First-principles data

| compound | space group | functional | remark | net moment [μB/formula unit] |
|---|---|---|---|---|
| La2GaFeO6 | R-3, rhombohedral | optB88-vdW+SOC | not the ground state | 4.99 |
| Sr2IrNiO6 | Fm-3m | PBEsol | other calculations of this phase find no net moment | 4.91 |
| CaMn2As2 | P-3m1, trigonal | MS2 | not the ground state | 9.61 |
| germanium triphosphide | R-3m, rhombohedral | r²SCAN | - | 0.00 |
| Cs2RuCl2Br4 | I4/mmm, tetragonal | BLYP | another spin order may be lower | 2.00 |
| Sr2ZnAs2 | Pmmn, orthorhombic | r²SCAN | - | 0.00 |
| TiW3Fe8 | P3m1 | r²SCAN | - | 19.58 |
| La8Ti7TcSb8O48 | P312, trigonal | r2SCANh | the magnetic order is undecided | 3.00 |
| In2WN4 | P3_1, trigonal | r²SCAN | - | 0.00 |
| TaNb2Ga2C2 | P-3m1, trigonal | r²SCAN | - | 0.00 |
| CaSnSiO5 | C2/c | HSE06 | - | 0.00 |
| Mn2NiPd | P4/nmm, tetragonal | LDA | not the ground state; doubtful: it relaxed to a cell whose proportions differ from the given one's by over 8% | 1.06 |